LiNbSe<sub>3</sub> in No. 12; PBE; unit cell volume (20 atoms): 460.7 Å³; volume per atom: 23.04 Å³
Ag<sub>2</sub>HgGeTe<sub>4</sub> in No. 82; r²SCAN; unit cell volume: 517.3 Å³; number of atoms in the cell: 16
Cu<sub>2</sub>WTe<sub>4</sub> in No. 50; r2SCAN+rVV10; unit cell volume (Z = 2): 391.7 Å³
alpha-Ti in No. 194; EAM (force field); unit cell volume: 35.73 Å³; number of atoms in the cell: 2
double perovskite Y<sub>2</sub>CoMnO<sub>6</sub>; r²SCAN; cell volume: 217.7 Å³; number of atoms in the cell: 20
Mg<sub>5</sub>Rh<sub>6</sub>Sb in No. 71; r2SCAN+rVV10; cell volume: 355.7 Å³; number of atoms in the cell: 24; volume per atom: 14.82 Å³
MgAg<sub>2</sub>Ga in No. 123; r²SCAN; volume of the unit cell: 69.04 Å³; number of formula units Z: 1; volume per atom: 17.26 Å³
SrMn<sub>3</sub>O<sub>4</sub> in No. 223; r2SCAN+U; volume of the conventional unit cell: 210.2 Å³; number of formula units Z: 2
Cd4Hg2SeS5 in P3m1; MACE-MPA-0+D3(BJ) (machine-learned potential); cell volume (Z = 1): 314.0 Å³; volume per atom: 26.16 Å³
1T-TiSe<sub>2</sub>; LDA; cell volume (Z = 1): 59.18 Å³; volume per atom: 19.73 Å³
CrIrTe in No. 63; optB88-vdW; conventional cell volume: 249.6 Å³; number of atoms in the cell: 12
Mg<sub>3</sub>Ni<sub>4</sub>Ga in No. 139; r²SCAN; unit cell volume: 210.4 Å³; number of formula units Z: 2
SiF<sub>4</sub> in No. 217; r2SCAN+rVV10; volume of the conventional unit cell: 144.1 Å³; number of formula units Z: 2
hexagonal La2O2S in P-3m1; PBEsol+D3; unit cell volume (Z = 1): 95.49 Å³
VMo<sub>2</sub>Al in No. 131; r²SCAN; volume of the conventional unit cell: 117.5 Å³; number of atoms in the cell: 8
CdS in No. 186; PBEsol; unit cell volume: 794.5 Å³; number of atoms in the cell: 32; volume per atom: 24.83 Å³